Calculated properties

## Ge2OF5 (C2/m, monoclinic)
SevenNet-0 (machine-learned potential) results
unit cell volume (32 atoms): 388.4 Å³

## Pd2NiNb3Ti6 (Cmmm, orthorhombic)
GGA-PBEsol results
unit cell volume: 374.8 Å³
number of atoms in the cell: 24
volume per atom: 15.62 Å³